formula & space group & functional & states at the Fermi level [per eV per atom] \\
\hline
tetragonal BaPd$_2$InAl & P4/nmm, tetragonal & DFT-r2SCAN & 0.53 \\
orthorhombic Sc$_6$Ni$_5$Pt & Cmmm, orthorhombic & DFT-r2SCAN & 0.64 \\
orthorhombic BaCu$_3$In$_3$ & Pmmn, orthorhombic & DFT-r2SCAN & 0.35 \\
monoclinic Np$_2$Mo$_3$Si$_4$ & P2$_1$/c, monoclinic & DFT-r2SCAN & 0.55 \\